Crystal	Method	Shortest film–substrate distance [Å]	Dipole-induced potential shift at the interface [eV]
R$\bar{3}$m Bi(0001)/R$\bar{3}$m Sr$_3$P$_2$O$_8$(0001)	r2SCAN+rVV10	3.56	0.64